Computed values

K3TmY2S6 (C2/m)
functional: r2SCAN+rVV10
unit cell volume (Z = 2): 604.8 Å³

InB3N3P (R3m)
functional: HSE12s
unit cell volume (hexagonal axes, Z = 3): 226.6 Å³

KNiCoF6 (P4/nmm)
functional: r2SCAN+U
unit cell volume: 242.5 Å³
number of atoms in the cell: 18

Y2Ni2Ga3 (C2/m)
functional: GAM
unit cell volume: 251.3 Å³
number of atoms in the cell: 14
volume per atom: 17.95 Å³

NaCl-type RbBr
functional: PBE
unit cell volume (8 atoms): 346.2 Å³
volume per atom: 43.28 Å³

VO2 (Pbca)
functional: PBEsol
unit cell volume: 239.6 Å³
number of atoms in the cell: 24

Cu3Zn7 (C2)
functional: PET-OMat-S (machine-learned potential)
unit cell volume (Z = 2): 271.8 Å³

W2HfSi2C5 (R3m)
functional: r2SCAN+SOC
unit cell volume (hexagonal axes, Z = 3): 372.9 Å³
volume per atom: 12.43 Å³